Within HSE, AgCaCoSi2 [I-4m2, no. 119] is found to have a DOS within ~0.2 eV of EF of 0.272 states/eV per atom, a spin polarization near the Fermi level of -9.39 %, a Voigt–Reuss–Hill shear modulus of 51.88 GPa, a Hill-averaged Young's modulus of 128.9 GPa, a C11 of 155.3 GPa and a C12 of 25.75 GPa.

Within r²SCAN, Tl2HgF8 [C2/m] is found to have a formation energy relative to the convex hull of 35 meV per atom, a crystal binding energy relative to isolated atoms of 2.92 eV/atom, a D_calc of 7.38 g/cm^3 and a formation enthalpy with spin-orbit coupling of -1.833 eV/atom.

FeHf3Mn2 [P4/mmm, no. 123] was studied in r²SCAN, where its manganese electric field gradient (Vzz) equals -0.49 ×10²¹ V/m², its ηQ(Mn) equals 0.00, its magnitude of the Mn quadrupole coupling constant equals 3.93 MHz, its highest Mn NQR frequency equals 1.18 MHz, its iron electric field gradient (Vzz) equals -0.12 ×10²¹ V/m² and its ηQ(Fe) equals 0.00.

KMnS3Sc [Cmcm, no. 63] was studied in r²SCAN, where its largest spin magnetic moment in an atom-centered sphere equals 3.89 μB.